Simulation summary

Calculations on a neutral N interstitial in AlIn2Mg9 [P4/mmm, tetragonal] (48-site supercell, all Δμ = 0 relative to the elemental phases) with LDA (remark: doubtful: it includes the strain energy of another functional's geometry) yield a formation energy E_f of -1.3 eV. Calculations on a neutral Si vacancy in V2MoSi [Ama2] (32-atom cell, from the pure elements) with PET-OMat-S (machine-learned potential) yield a formation energy E_f of 4.7 eV.